Calculations on antisite mercury on the tellurium sublattice in ordered Mg0.25Hg0.75Te in No. 215 with the study of a defect in DD-RSH-CAM (with r2SCAN+rVV10's lattice and size correction) yield a donor level below the CBM (DD-RSH-CAM) of 0.14 eV and a depth of the deepest CTL from the closest band edge (DD-RSH-CAM functional) of 0.14 eV.